With GGA-PBEsol, we obtain for Ba₃SSe₂ (Immm) a transverse elastic wave velocity in the polycrystal of 2.224 km s⁻¹ and an elastic Debye temperature θD of 226.8 K.
Calculations on In₂SnBr₂I₂ (C2/m) with GGA-PBEsol yield a transverse elastic wave velocity in the polycrystal of 1.186 km s⁻¹ and an elastic Debye temperature θD of 120.1 K.
With PET-OMAD-S (machine-learned potential), we obtain for Cd4TeSe3 (P-43m) a transverse elastic wave velocity in the polycrystal of 1.577 km s⁻¹ and an elastic Debye temperature θD of 171.0 K.
With GGA-PBEsol, we obtain for Rb₂NaAgTiSe₄ (C222) a transverse elastic wave velocity in the polycrystal of 1.513 km s⁻¹ and an elastic Debye temperature θD of 160.9 K.
With r²SCAN, we obtain for Fe₆ZnSi (P4/mmm) (remark: doubtful: it relaxed to a cell whose proportions differ from the given one's by over 8%) a transverse elastic wave velocity in the polycrystal of 2.834 km s⁻¹ and an elastic Debye temperature θD of 417.3 K.
With GGA-PBEsol, we obtain for La₂Rh₄FeSb₃ (P4̄m2) a transverse elastic wave velocity in the polycrystal of 2.216 km s⁻¹ and an elastic Debye temperature θD of 272.4 K.
Calculations on La₄Zr₄BiPb₃ (I4mm) with PET-MAD-S 1.6 (machine-learned potential) yield a transverse elastic wave velocity in the polycrystal of 1.895 km s⁻¹ and an elastic Debye temperature θD of 203.9 K.
With SevenNet-0 (machine-learned potential), we obtain for ZrAuCuNi₃ (R3m) a transverse elastic wave velocity in the polycrystal of 2.190 km s⁻¹ and an elastic Debye temperature θD of 307.7 K.